Simulation summary

At the r²SCAN level, rock salt magnesium sulfide in No. 225 shows a unit-cell volume of 140.2 Å³ and a number of formula units Z of 4. At the PET-MAD-S 1.6 (machine-learned potential) level, HfNi₂Si₂ in No. 139 shows a unit-cell volume (10 atoms) of 132.8 Å³. At the PW91 level, CdMg in No. 187 shows a unit-cell volume of 43.96 Å³ and a number of formula units Z of 1. According to PBE, tetragonal CsAuI3 perovskite in I4/mmm has a unit-cell volume (Z = 4) of 898.0 Å³ and a volume per atom of 44.90 Å³. According to PBEsol, PtPdCd in No. 12 has a unit-cell volume of 191.1 Å³ and a number of formula units Z of 4. At the r2SCAN+rVV10 level, LiBa₂CuAs₂ in No. 187 shows a unit-cell volume (Z = 1) of 154.0 Å³ and a volume per atom of 25.66 Å³. At the SevenNet-0 (machine-learned potential) level, fcc lithium metal shows a unit-cell volume of 80.61 Å³, a number of atoms in the cell of 4 and a volume per atom of 20.15 Å³. According to r2SCAN+rVV10, RbGaSe₃ in No. 12 has a unit-cell volume (20 atoms) of 616.2 Å³. According to PET-OMAD-S (machine-learned potential), MgZrPtAg in No. 216 has a unit-cell volume (Z = 4) of 280.7 Å³ and a volume per atom of 17.54 Å³. At the r²SCAN level, Ba₂Be₂O(BO₃)₂ in No. 188 shows a unit-cell volume of 322.7 Å³ and a number of atoms in the cell of 26. At the PBEsol level, Ni₄ZnO₅ in No. 12 (remark: not the ground state) shows a unit-cell volume (Z = 2) of 180.7 Å³. According to PBEsol, BaCaHf₂O₆ in No. 38 has a unit-cell volume of 278.3 Å³ and a number of formula units Z of 2. According to PET-OMat-S (machine-learned potential), SrGaTaO₅ in No. 15 has a unit-cell volume (Z = 4) of 452.2 Å³. According to r2SCAN+U+rVV10, CuCdVO₄ in No. 63 has a unit-cell volume of 346.6 Å³ and a number of atoms in the cell of 28. At the r2SCAN+rVV10 level, SnMo₃SiN₅ in No. 162 shows a unit-cell volume of 735.0 Å³ and a number of formula units Z of 6. At the r2SCAN+rVV10 level, BiGaO₃ in No. 148 shows a unit-cell volume (hexagonal axes) of 435.3 Å³ and a number of atoms in the cell of 30.